Crystal, Space group, Functional, Real permittivity ε′ at 633 nm, Imaginary part of the dielectric function at 633 nm
intermetallic La₂Ni₃IrGa₄, "P-4m2, no. 115", r2SCAN meta-GGA, -2.8, 21
ScAu6Si2, P4/mmm, r2SCAN meta-GGA, -4.4, 16
Sc2HfPt3, Immm, r2SCAN meta-GGA, 1.1, 20
intermetallic Ta₅Ru₆Pd, "Immm, no. 71", r2SCAN meta-GGA, 20, 31
zirconium rhodium silicide Zr₂Rh₃Si, "R-3m, no. 166", r2SCAN meta-GGA, -1.8, 30
Er2RuIn, P4/mmm, r2SCAN meta-GGA, 0.71, 18
silver titanium sulfide AgTi₄S₈, "R-3m, no. 166", r2SCAN meta-GGA, 5.8, 8.8
chromium palladium carbide Cr₂PdC, "R3m, no. 160", r2SCAN meta-GGA, -2.0, 21
LaPdScSe3, P21/m, r2SCAN meta-GGA, 15, 7.2
yttrium scandium platinum silicide Y₂ScPt₃Si₄, "P-4m2, no. 115", r2SCAN meta-GGA, 1.7, 18
intermetallic HfZrNi, "Ima2, no. 46", r2SCAN meta-GGA, -7.5, 22
barium gold silicide BaAu₂Si₂, "I4/mmm, no. 139", r2SCAN meta-GGA, 3.5, 13
intermetallic Fe₃Ni₂, "Immm, no. 71", r2SCAN meta-GGA, -3.4, 22
intermetallic Pd₆AlBi, "P4/mmm, no. 123", r2SCAN meta-GGA, 0.99, 38
intermetallic InGa₂Sn₂, "P4/mbm, no. 127", r2SCAN meta-GGA, -46, 26
intermetallic Ca₂PtZn, "P4/mmm, no. 123", r2SCAN meta-GGA, -11, 11
intermetallic Sc₃Pd₂Zn₄, "C2/m, no. 12", r2SCAN meta-GGA, -0.04, 15
Sr4Mg3Al, P4/mmm, r2SCAN meta-GGA, -4.7, 12
intermetallic SrCa₂Cu, "Cmcm, no. 63", r2SCAN meta-GGA, -9.9, 6.2
intermetallic Ta₂NbRu, "P4/mmm, no. 123", r2SCAN meta-GGA, -2.0, 25
Zr₃RhPt₂In₂Al, "Amm2, no. 38", r2SCAN meta-GGA, 11, 25
intermetallic Y₂NiPd₃Al₄, "P-4m2, no. 115", r2SCAN meta-GGA, -8.9, 10
PdPtAu4, Amm2, r2SCAN meta-GGA, -8.0, 15
strontium rhodium platinum nitride Sr₂RhPtN, "P4/mmm, no. 123", r2SCAN meta-GGA, 1.4, 12